Calculated properties

Sc₃RhCu (Cmcm)
functional: r2SCAN meta-GGA
imaginary part of the interband dielectric function at 3 eV: 8.2
imaginary part of the interband dielectric function at 5 eV: 10

MgPdCuGe (F-43m)
functional: r2SCAN meta-GGA
imaginary part of the interband dielectric function at 0.5 eV: 43
imaginary part of the interband dielectric function at 0.75 eV: 22
imaginary part of the interband dielectric function at 1 eV: 10
imaginary part of the interband dielectric function at 1.25 eV: 5.5
imaginary part of the interband dielectric function at 1.5 eV: 3.3
imaginary part of the interband dielectric function at 2 eV: 12

W₂FeB₂ (Immm)
functional: r2SCAN meta-GGA
imaginary part of the interband dielectric function at 0.5 eV: 65
imaginary part of the interband dielectric function at 0.75 eV: 51
imaginary part of the interband dielectric function at 1 eV: 47
imaginary part of the interband dielectric function at 1.25 eV: 37
imaginary part of the interband dielectric function at 1.5 eV: 32
imaginary part of the interband dielectric function at 2 eV: 27

Ti₂FeGa₂ (I4₁/amd)
functional: r2SCAN meta-GGA
imaginary part of the interband dielectric function at 0.5 eV: 26
imaginary part of the interband dielectric function at 0.75 eV: 35
imaginary part of the interband dielectric function at 1 eV: 39
imaginary part of the interband dielectric function at 1.25 eV: 41
imaginary part of the interband dielectric function at 1.5 eV: 33
imaginary part of the interband dielectric function at 2 eV: 29

Rb₂Mo₃As₃ (P-6m2)
functional: r2SCAN+rVV10
imaginary part of the interband dielectric function at 3 eV: 8.6
imaginary part of the interband dielectric function at 5 eV: 9.2

Nb₂Zn (P4₂/mnm)
functional: r2SCAN meta-GGA
imaginary part of the interband dielectric function at 0.5 eV: 139
imaginary part of the interband dielectric function at 0.75 eV: 78
imaginary part of the interband dielectric function at 1 eV: 57
imaginary part of the interband dielectric function at 1.25 eV: 46
imaginary part of the interband dielectric function at 1.5 eV: 39
imaginary part of the interband dielectric function at 2 eV: 26

Pt₂RhS₄ (Imma)
functional: r2SCAN meta-GGA
imaginary part of the interband dielectric function at 3 eV: 10
imaginary part of the interband dielectric function at 5 eV: 5.9

Cu₂SnS₃ (Cmc2₁)
functional: r2SCAN meta-GGA
imaginary part of the interband dielectric function at 3 eV: 5.3
imaginary part of the interband dielectric function at 5 eV: 9.8

La₄AsP₂Te (P2/m)
functional: r2SCAN+rVV10
imaginary part of the interband dielectric function at 0.5 eV: 2.9
imaginary part of the interband dielectric function at 0.75 eV: 0.57
imaginary part of the interband dielectric function at 1 eV: 0.34
imaginary part of the interband dielectric function at 1.25 eV: 0.92
imaginary part of the interband dielectric function at 1.5 eV: 2.3
imaginary part of the interband dielectric function at 2 eV: 6.0

La₂SiP (Cmcm)
functional: r2SCAN+rVV10
imaginary part of the interband dielectric function at 3 eV: 11
imaginary part of the interband dielectric function at 5 eV: 7.1

CuZn15 (P-6m2)
functional: r2SCAN meta-GGA
imaginary part of the interband dielectric function at 3 eV: 14
imaginary part of the interband dielectric function at 5 eV: 2.3

MgPdSn₂ (Cmcm)
functional: r2SCAN meta-GGA
imaginary part of the interband dielectric function at 0.5 eV: 45
imaginary part of the interband dielectric function at 0.75 eV: 63
imaginary part of the interband dielectric function at 1 eV: 59
imaginary part of the interband dielectric function at 1.25 eV: 39
imaginary part of the interband dielectric function at 1.5 eV: 29
imaginary part of the interband dielectric function at 2 eV: 23

PtPS (P2₁3)
functional: r2SCAN meta-GGA
imaginary part of the interband dielectric function at 3 eV: 11
imaginary part of the interband dielectric function at 5 eV: 8.4

LaCuAs2 (I4/mmm)
functional: r2SCAN meta-GGA
imaginary part of the interband dielectric function at 0.5 eV: 28
imaginary part of the interband dielectric function at 0.75 eV: 20
imaginary part of the interband dielectric function at 1 eV: 12
imaginary part of the interband dielectric function at 1.25 eV: 10
imaginary part of the interband dielectric function at 1.5 eV: 10
imaginary part of the interband dielectric function at 2 eV: 11

LaAuIn₃ (I4mm)
functional: r2SCAN meta-GGA
imaginary part of the interband dielectric function at 0.5 eV: 39
imaginary part of the interband dielectric function at 0.75 eV: 59
imaginary part of the interband dielectric function at 1 eV: 37
imaginary part of the interband dielectric function at 1.25 eV: 31
imaginary part of the interband dielectric function at 1.5 eV: 30
imaginary part of the interband dielectric function at 2 eV: 24

Ba3Ag9Al2 (Immm)
functional: r2SCAN meta-GGA
imaginary part of the interband dielectric function at 3 eV: 5.3
imaginary part of the interband dielectric function at 5 eV: 4.1

RhPt₆Cu (P4/mmm)
functional: r2SCAN meta-GGA
imaginary part of the interband dielectric function at 0.5 eV: 119
imaginary part of the interband dielectric function at 0.75 eV: 100
imaginary part of the interband dielectric function at 1 eV: 94
imaginary part of the interband dielectric function at 1.25 eV: 55
imaginary part of the interband dielectric function at 1.5 eV: 36
imaginary part of the interband dielectric function at 2 eV: 25

Au6ZnGe2 (C2/m)
functional: r2SCAN meta-GGA
imaginary part of the interband dielectric function at 3 eV: 10
imaginary part of the interband dielectric function at 5 eV: 5.3

Ba₂Pt₄Zn₃Ga (P-4m2)
functional: r2SCAN meta-GGA
imaginary part of the interband dielectric function at 0.5 eV: 50
imaginary part of the interband dielectric function at 0.75 eV: 31
imaginary part of the interband dielectric function at 1 eV: 31
imaginary part of the interband dielectric function at 1.25 eV: 26
imaginary part of the interband dielectric function at 1.5 eV: 28
imaginary part of the interband dielectric function at 2 eV: 15

Ca₂Zn₃Sn (Fmmm)
functional: r2SCAN meta-GGA
imaginary part of the interband dielectric function at 3 eV: 9.0
imaginary part of the interband dielectric function at 5 eV: 5.0

Zr₃PbO (Cmcm)
functional: r2SCAN meta-GGA
imaginary part of the interband dielectric function at 3 eV: 14
imaginary part of the interband dielectric function at 5 eV: 8.3

YPd2Au (P4/mmm)
functional: r2SCAN meta-GGA
imaginary part of the interband dielectric function at 0.5 eV: 9.3
imaginary part of the interband dielectric function at 0.75 eV: 20
imaginary part of the interband dielectric function at 1 eV: 29
imaginary part of the interband dielectric function at 1.25 eV: 34
imaginary part of the interband dielectric function at 1.5 eV: 35
imaginary part of the interband dielectric function at 2 eV: 22

CaMg₃Zn₈ (R3m)
functional: r2SCAN meta-GGA
imaginary part of the interband dielectric function at 3 eV: 8.8
imaginary part of the interband dielectric function at 5 eV: 2.5

Sr4AsP2 (I-42d)
functional: r2SCAN+rVV10
imaginary part of the interband dielectric function at 0.5 eV: 23
imaginary part of the interband dielectric function at 0.75 eV: 9.6
imaginary part of the interband dielectric function at 1 eV: 7.5
imaginary part of the interband dielectric function at 1.25 eV: 2.9
imaginary part of the interband dielectric function at 1.5 eV: 0.76
imaginary part of the interband dielectric function at 2 eV: 0.21

V₂MoAl (P4/mmm)
functional: r2SCAN meta-GGA
imaginary part of the interband dielectric function at 0.5 eV: 14
imaginary part of the interband dielectric function at 0.75 eV: 46
imaginary part of the interband dielectric function at 1 eV: 51
imaginary part of the interband dielectric function at 1.25 eV: 47
imaginary part of the interband dielectric function at 1.5 eV: 40
imaginary part of the interband dielectric function at 2 eV: 35

Sr₃Ni₃Cu (Cmcm)
functional: r2SCAN meta-GGA
imaginary part of the interband dielectric function at 3 eV: 11
imaginary part of the interband dielectric function at 5 eV: 3.1

YZrAs (I4/mmm)
functional: r2SCAN meta-GGA
imaginary part of the interband dielectric function at 3 eV: 10
imaginary part of the interband dielectric function at 5 eV: 10

TaCoGa (P-62m)
functional: r2SCAN meta-GGA
imaginary part of the interband dielectric function at 3 eV: 24
imaginary part of the interband dielectric function at 5 eV: 11

Ta₃Fe (Pm-3n)
functional: r2SCAN meta-GGA
imaginary part of the interband dielectric function at 0.5 eV: 90
imaginary part of the interband dielectric function at 0.75 eV: 89
imaginary part of the interband dielectric function at 1 eV: 68
imaginary part of the interband dielectric function at 1.25 eV: 54
imaginary part of the interband dielectric function at 1.5 eV: 54
imaginary part of the interband dielectric function at 2 eV: 34

PdAl₂ (Pnma)
functional: r2SCAN meta-GGA
imaginary part of the interband dielectric function at 3 eV: 20
imaginary part of the interband dielectric function at 5 eV: 6.3

BaMg5Pd2 (Immm)
functional: r2SCAN meta-GGA
imaginary part of the interband dielectric function at 3 eV: 4.6
imaginary part of the interband dielectric function at 5 eV: 2.1

Sc3Co2Ni (P4/mmm)
functional: r2SCAN meta-GGA
imaginary part of the interband dielectric function at 3 eV: 16
imaginary part of the interband dielectric function at 5 eV: 9.8